Y$_3$BiO$_3$ [C2/m, no. 12] (at 300 K) was studied in DFT (r2SCAN), where its phonon thermal conductivity equals 2.0 W m-1 K-1, its monoisotopic lattice thermal conductivity equals 2.0 W m-1 K-1, its lattice thermal conductivity at a grain size of 100 nm equals 1.5 W m-1 K-1, its lattice contribution to the thermal diffusivity equals 1.1 mm²/s, its volumetric heat capacity at constant volume equals 1.91 MJ/(m³ K) and its heat-capacity-weighted mean anharmonic linewidth relative to frequency (%) equals 4.2.
DyBi$_2$O$_4$I [P4/mmm, no. 123] (at 300 K) was studied in DFT (r2SCAN), where its lattice thermal conductivity along the a axis equals 7.8 W m-1 K-1, its κ$_L$,b equals 7.8 W m-1 K-1 and its lattice part of the thermal conductivity along c equals 1.3 W m-1 K-1.
Within DFT (r2SCAN), TiRuRhGa [F$\bar{4}$3m, no. 216] (at 600 K) is found to have a phonon thermal conductivity of 12 W m-1 K-1, a monoisotopic lattice thermal conductivity of 12 W m-1 K-1, a lattice thermal conductivity at a grain size of 100 nm of 9.4 W m-1 K-1, a lattice contribution to the thermal diffusivity of 4.0 mm²/s, a volumetric heat capacity at constant volume of 2.93 MJ/(m³ K) and a heat-capacity-weighted mean anharmonic linewidth relative to frequency (%) of 0.69.
KErTe$_2$ [R$\bar{3}$m, no. 166] (at 300 K) was studied in r2SCAN+rVV10, where its lattice thermal conductivity along the a axis equals 3.7 W m-1 K-1, its κ$_L$,b equals 3.7 W m-1 K-1 and its lattice part of the thermal conductivity along c equals 2.0 W m-1 K-1.
As measured, SiC (P63mc) has a thermal conductivity of 4.9 W/(cm K), or 490 W/(m K) (6H, 293 K, doping 1e17 cm-3). moissanite-6H (SiC) (at 300 K) was studied in DFT (r2SCAN), where its phonon thermal conductivity equals 370 W m-1 K-1, its monoisotopic lattice thermal conductivity equals 420 W m-1 K-1, its lattice thermal conductivity at a grain size of 100 nm equals 86 W m-1 K-1, its lattice contribution to the thermal diffusivity equals 170 mm²/s, its volumetric heat capacity at constant volume equals 2.14 MJ/(m³ K) and its heat-capacity-weighted mean anharmonic linewidth relative to frequency (%) equals 0.13.
Within r2SCAN+rVV10, Ba$_2$YScS$_5$ [Cmc2$_1$, no. 36] (at 300 K) is found to have a lattice thermal conductivity along the a axis of 3.2 W m-1 K-1, a κ$_L$,b of 2.0 W m-1 K-1 and a lattice part of the thermal conductivity along c of 1.5 W m-1 K-1.
Within r2SCAN+U, GeV$_2$O$_6$ [P$\bar{1}$, no. 2] (at 300 K) is found to have a lattice thermal conductivity along the a axis of 22 W m-1 K-1, a κ$_L$,b of 9.0 W m-1 K-1 and a lattice part of the thermal conductivity along c of 11 W m-1 K-1.
Within DFT (r2SCAN), AgCrSnS$_4$ [Imma, no. 74] (at 600 K) is found to have a phonon thermal conductivity of 1.8 W m-1 K-1, a monoisotopic lattice thermal conductivity of 1.8 W m-1 K-1, a lattice thermal conductivity at a grain size of 100 nm of 1.3 W m-1 K-1, a lattice contribution to the thermal diffusivity of 0.93 mm²/s, a volumetric heat capacity at constant volume of 1.96 MJ/(m³ K) and a heat-capacity-weighted mean anharmonic linewidth relative to frequency (%) of 3.7.
lambda-PrBO$_3$ (at 600 K) was studied in DFT (r2SCAN), where its phonon thermal conductivity equals 2.3 W m-1 K-1, its monoisotopic lattice thermal conductivity equals 2.6 W m-1 K-1, its lattice thermal conductivity at a grain size of 100 nm equals 2.0 W m-1 K-1, its lattice contribution to the thermal diffusivity equals 0.79 mm²/s, its volumetric heat capacity at constant volume equals 2.94 MJ/(m³ K) and its heat-capacity-weighted mean anharmonic linewidth relative to frequency (%) equals 5.3.
Within r2SCAN+U, CoPdPt2O6 [Cmmm] (at 600 K) is found to have a phonon thermal conductivity of 11 W m-1 K-1, a monoisotopic lattice thermal conductivity of 12 W m-1 K-1, a lattice thermal conductivity at a grain size of 100 nm of 7.3 W m-1 K-1, a lattice contribution to the thermal diffusivity of 3.4 mm²/s, a volumetric heat capacity at constant volume of 3.40 MJ/(m³ K) and a heat-capacity-weighted mean anharmonic linewidth relative to frequency (%) of 2.2.
Na$_{14}$Cd$_2$O$_9$ [P$\bar{3}$, no. 147] (at 300 K) was studied in DFT (r2SCAN), where its lattice thermal conductivity along the a axis equals 2.5 W m-1 K-1, its κ$_L$,b equals 2.5 W m-1 K-1 and its lattice part of the thermal conductivity along c equals 2.3 W m-1 K-1.
Within DFT (r2SCAN), Sr$_3$ScRhO$_6$ [R$\bar{3}$c, no. 167] (at 300 K) is found to have a phonon thermal conductivity of 6.9 W m-1 K-1, a monoisotopic lattice thermal conductivity of 6.9 W m-1 K-1, a lattice thermal conductivity at a grain size of 100 nm of 5.1 W m-1 K-1, a lattice contribution to the thermal diffusivity of 2.8 mm²/s, a volumetric heat capacity at constant volume of 2.49 MJ/(m³ K) and a heat-capacity-weighted mean anharmonic linewidth relative to frequency (%) of 1.4.
Sr4BiPO [I4mm] (at 300 K) was studied in r2SCAN+rVV10, where its phonon thermal conductivity equals 1.5 W m-1 K-1, its monoisotopic lattice thermal conductivity equals 1.5 W m-1 K-1, its lattice thermal conductivity at a grain size of 100 nm equals 1.1 W m-1 K-1, its lattice contribution to the thermal diffusivity equals 1.1 mm²/s, its volumetric heat capacity at constant volume equals 1.35 MJ/(m³ K) and its heat-capacity-weighted mean anharmonic linewidth relative to frequency (%) equals 4.4.
Within DFT (r2SCAN), Li$_2$BeSiS$_4$ [I$\bar{4}$, no. 82] (at 600 K) is found to have a lattice thermal conductivity along the a axis of 6.6 W m-1 K-1, a κ$_L$,b of 6.6 W m-1 K-1 and a lattice part of the thermal conductivity along c of 7.3 W m-1 K-1.
Within DFT (r2SCAN), MgGaAlS$_4$ [I$\bar{4}$, no. 82] (at 300 K) is found to have a phonon thermal conductivity of 12 W m-1 K-1, a monoisotopic lattice thermal conductivity of 12 W m-1 K-1, a lattice thermal conductivity at a grain size of 100 nm of 5.8 W m-1 K-1, a lattice contribution to the thermal diffusivity of 7.3 mm²/s, a volumetric heat capacity at constant volume of 1.61 MJ/(m³ K) and a heat-capacity-weighted mean anharmonic linewidth relative to frequency (%) of 0.75.
In the lab, V2O5 (Pmmn) shows a thermal conductivity of 4.4 W/(m K) (298 K). Within r2SCAN+rVV10, orthorhombic V$_2$O$_5$ [Pmmn, no. 59] (at 300 K) is found to have a phonon thermal conductivity of 7.0 W m-1 K-1, a monoisotopic lattice thermal conductivity of 7.0 W m-1 K-1, a lattice thermal conductivity at a grain size of 100 nm of 5.2 W m-1 K-1, a lattice contribution to the thermal diffusivity of 2.9 mm²/s, a volumetric heat capacity at constant volume of 2.39 MJ/(m³ K) and a heat-capacity-weighted mean anharmonic linewidth relative to frequency (%) of 2.4.